Calculations on Ag2PdO2 [Immm] (temperature: 300, bands: hse06, carriers: electrons, doping: 19) with AMSET without the carriers' screening of phonons (r²SCAN's bands fitted to HSE06's, with spin-orbit coupling) yield a mobility of electrons at 300 K by AMSET of 32 cm²/(V s), a mobility of electrons at 300 K by AMSET along the second-best axis of 31 cm²/(V s), a share of polar phonons in the pure crystal's scattering of electrons at 300 K of 97 %, a rate at which polar phonons scatter electrons in the pure crystal at 300 K of 93.4 per ps, a mobility with 10¹⁹ electrons per cm³ at 300 K by AMSET of 28 cm²/(V s) and a conductivity with 10¹⁹ electrons per cm³ at 300 K by AMSET of 44 S/cm.